V2CuGa (space group P4/mmm) was studied in r²SCAN + SOC, where its magneto-crystalline anisotropy energy density K_MCA equals 0.099 MJ/m³ and its MCA energy equals 0.016 meV per magnetic atom.
Tin incorporated on the bismuth sublattice in cubic La3Cu3Bi4 (space group I-43d) (in the growth that favours it most) was studied in r²SCAN+rVV10 with HSE06 band edges, where its defect formation energy at mid-gap equals 0.45 eV.
cubic TaTcIrAl (110) (space group F-43m) (8.7 Å film) was studied in DFT-HSE06, where its computed bandgap energy equals 0.00 eV.
cubic Sr24Hf3ZrO32 (space group Pm-3m) was studied in DFT-HSE06, where its computed bandgap energy equals 5.17 eV.
kesterite-type Ag2ZnGeS4 was studied in derived from AMSET without the carriers' screening of phonons (r²SCAN's bands fitted to HSE06's, with spin-orbit coupling), and from the phonons' Boltzmann equation (r²SCAN), where its maximum p-type thermoelectric figure of merit at 600 K (κL scaled from 300 K) equals 1.048.
Electron carriers in orthorhombic magnesium thioaluminate (space group Pnma) was studied in HSE06 + SOC, where its maximum power factor per unit relaxation time (PF/τ) at 300 K equals 7.4 ×10¹⁰ W/(m K² s) and its maximum power factor per unit relaxation time (PF/τ) at 600 K equals 19 ×10¹⁰ W/(m K² s).
Within DFT-r2SCAN, LaAuZn2 (space group Amm2) is found to have a volume-normalised absorption cross-section of a small spherical particle in water over 400–700 nm of 18 μm²/μm³ and a volume-normalised absorption cross-section of a small spherical particle in water over 700–1350 nm of 4.5 μm²/μm³.
Within r²SCAN + SOC, monoclinic vanadium(III) oxyfluoride (space group P21/c) is found to have a magneto-crystalline anisotropy energy density K_MCA of 0.046 MJ/m³ and a MCA energy of 0.0087 meV per magnetic atom.
Cr2Ni9Pd (space group P4/mmm) was studied in DFT-r2SCAN, where its 3d-projected electron count per Cr site in the occupied bands equals 5.1, its mean energy of the filled chromium 3d states measured from the Fermi level equals -2.43 eV, its 3d-projected electron count per Ni site in the occupied bands equals 8.8, its mean energy of the filled nickel 3d states measured from the Fermi level equals -2.18 eV, its 4d-projected electron count per Pd site in the occupied bands equals 9.3 and its mean energy of the filled palladium 4d states measured from the Fermi level equals -3.66 eV.
Within r²SCAN+U, monoclinic Sr2FeAl3O8 (space group P21) is found to have a NN Al–O separation of 1.75 Å, a NN Fe–O separation of 1.86 Å and a NN Sr–O separation of 2.51 Å.
Sc2Ir2Zn (space group Immm) was studied in DFT-r2SCAN, where its formation energy from the elements equals -0.86 eV atom⁻¹.
Cu2ZnSiTe2S2 (space group C2) was studied in DFT-r2SCAN (remark: signs depend on the cell's orientation), where its ionic contribution to the electro-optic coefficient r32 equals 0.57 pm/V, its ionic contribution to the electro-optic coefficient r63 equals 0.37 pm/V, its ionic contribution to the electro-optic coefficient r52 equals 0.33 pm/V, its ionic contribution to the electro-optic coefficient r43 equals 0.22 pm/V, its ionic contribution to the electro-optic coefficient r41 equals 0.08 pm/V and its ionic contribution to the electro-optic coefficient r22 equals 0.69 pm/V.
Within DFT-r2SCAN, monoclinic Na3GaS3 (10-2) (space group P21/c) (Na-terminated, with Na and 2 S beneath, from the bulk band edges) is found to have a surface ionization energy of 4.63 eV.
orthorhombic CaBi2NbO8 (space group Cmmm) was studied in DFT-r2SCAN, where its volume-normalised absorption cross-section of a small spherical particle in water over 400–700 nm equals 5.9 μm²/μm³ and its volume-normalised absorption cross-section of a small spherical particle in water over 700–1350 nm equals 10 μm²/μm³.
tetragonal VPd (space group P4/mmm) was studied in DFT-PBEsol, where its lowest zone-centre optic mode frequency (negative when imaginary) equals 169.6 cm^-1.
Within vdW-DF2, tetragonal KAgH3 (space group I4/mmm) is found to have a stiffness matrix element C13 of 9.92 GPa, a stiffness matrix element C33 of 36.03 GPa, a stiffness matrix element C44 of 12.59 GPa, a Poisson's ratio νH in the Hill approximation of 0.218, a vL (polycrystal) of 3.111 km s⁻¹ and a polycrystalline shear wave velocity of 1.868 km s⁻¹.
tetragonal UPd5Al2 (space group I4/mmm) (+2.25% biaxial strain in the (110) plane, other dimensions held) was studied in MACE-MPA-0 (machine-learned potential), where its E_strain equals 14.35 meV/atom and its avg. in-plane stress (+ = tension) equals 5.949 GPa.
Within DFT-r2SCAN, monoclinic CoGeS (space group P21/c) is found to have a C46 of -23.5 GPa.
Within DFT-HSE06, triclinic KB3S5 (space group P1) (+2.4% uniaxial strain along [010], other dimensions held) is found to have a lowest zone-centre optic mode frequency (negative when imaginary) of 59.10 cm^-1.
tetragonal Rb2TlNpF8 (space group I-4m2) was studied in r²SCAN+U, where its VBM offset between the two spin channels equals 0.19 eV and its energy separation between the spin-up and spin-down conduction band minima equals 1.36 eV.
Within HSE06 + SOC, hole transport in orthorhombic tin selenide (space group Pnma) is found to have a Seebeck coefficient α for a doping density of 1e+18/cm³ at 300 K of 477 uV/K, a Seebeck coefficient α for a doping density of 1e+19/cm³ at 300 K of 283 uV/K, a Seebeck coefficient α for a doping density of 1e+20/cm³ at 300 K of 123 uV/K and a Seebeck coefficient α for a doping density of 1e+21/cm³ at 300 K of 28 uV/K.
Within DFT-HSE06, Al in place of Si at the interface of C54-TiSi2(111) on Si(001) (1.12×10¹⁴ per cm²) (remark: the reference site may not be converged; an idealized interface; the same calculation in r2SCAN failed its lab check) is found to have a segregation energy relative to bulk silicon of -1.50 eV, an impurity segregation energy at the interface with respect to bulk TiSi2 (C54) of -0.77 eV and an energy cost of moving the dopant from bulk silicon into bulk C54-phase TiSi2 of -0.73 eV.
tetragonal YPd5Al2 (space group I4/mmm) was studied in DFT-r2SCAN, where its shear modulus of elasticity equals 63.8 GPa, its Young's modulus (Y) equals 167 GPa, its negative ratio of transverse to axial strain equals 0.31, its calculated density equals 8.92 g/cc, its bulk modulus (K) equals 148 GPa and its A^U equals 0.18.
Within SCAN, rhombohedral KLi2Sb (space group R3m) (remark: doubtful: it includes the strain energy of another functional's geometry) is found to have a formation energy from the elements of -0.63 eV atom⁻¹.
P on S's site in TiS3 (space group P21/m) (site 2e at 0.03 0.25 0.82) was studied in r²SCAN+rVV10 with HSE06 band edges, where its (+3/+1) CTL above the VBM equals 0.15 eV, its (+3/+1) CTL below the CBM equals 0.94 eV, its (+1/0) CTL above the VBM equals 0.28 eV, its (+1/0) CTL below the CBM equals 0.81 eV, its (0/−1) CTL above the VBM equals 0.53 eV and its (0/−1) CTL below the CBM equals 0.56 eV.
Within r²SCAN + SOC, hole transport in CrB-type strontium monogermanide (remark: The undoped crystal's own electrons and holes change the coefficient by 10 μV/K or more up to 10²¹ per cm³ at 300 K, up to 10²¹ at 600 K and up to 10²¹ at 900 K, and the second set's often at heavier doping and lower temperature too. Those values, of which some even have their sign reversed, hang on the overlap, and on giving electrons and holes the same relaxation time. r2SCAN can close a real gap) is found to have a Seebeck coefficient α for a doping density of 1e+18/cm³ at 300 K of -3 uV/K, a Seebeck coefficient α for a doping density of 1e+19/cm³ at 300 K of -3 uV/K, a Seebeck coefficient α for a doping density of 1e+20/cm³ at 300 K of -3 uV/K and a Seebeck coefficient α for a doping density of 1e+21/cm³ at 300 K of -4 uV/K.
BaRhSn (space group C2/m) was studied in DFT-r2SCAN, where its Fermi-level density of states equals 0.42 per eV per atom.
orthorhombic Mg3Y2Co2 (space group Cmmm) was studied in PET-OMat-S (machine-learned potential), where its polycrystalline shear modulus in the Voigt-Reuss-Hill approximation equals 27.57 GPa, its Hill-averaged Young's modulus equals 69.49 GPa, its Poisson's ratio νH in the Hill approximation equals 0.261, its vL (polycrystal) equals 4.592 km s⁻¹, its polycrystalline shear wave velocity equals 2.613 km s⁻¹ and its Debye temperature (elastic) equals 310.2 K.
Within DFT-r2SCAN, La2Cu5Al5 (space group Pmmm) is found to have a width of the hyperbolic region of 0.00 eV and a mean imaginary part of the interband dielectric function from 800 to 2500 nm of 23.
Electron carriers in trigonal LaSiBO5 (space group P31) was studied in r²SCAN + SOC (remark: The electrons are so heavy that they may hop rather than move in bands, which the calculation assumes), where its Seebeck coefficient α for a doping density of 1e+18/cm³ at 600 K equals -913 uV/K, its Seebeck coefficient α for a doping density of 1e+19/cm³ at 600 K equals -715 uV/K, its Seebeck coefficient α for a doping density of 1e+20/cm³ at 600 K equals -516 uV/K and its Seebeck coefficient α for a doping density of 1e+21/cm³ at 600 K equals -318 uV/K.
Within DFT-r2SCAN, orthorhombic Sn7GeO16 (110) (space group Immm) (terminated by 4 O, with Sn3Ge beneath, from the bulk band edges) is found to have a surface ionization energy of 8.29 eV.
chalcopyrite cadmium tin phosphide (+1% biaxial strain in the (100) plane) was studied in DFT-HSE06, where its lattice constant c equals 11.70 Å, its calculated density equals 4.733 g/cc, its average nearest-neighbor distance ⟨dNN⟩ equals 2.539 Å, its minimum first-shell distance around P equals 2.522 Å, its largest P–ligand distance in the first coordination shell equals 2.590 Å and its out-of-plane strain normal to (100) equals -1.087 %. In the lab, unstrained CdSnP2 (chalcopyrite, I-42d) shows a = 5.9, c = 11.518 Å (298 K) and a density of 4.85 g/cm³ (298 K, X-ray).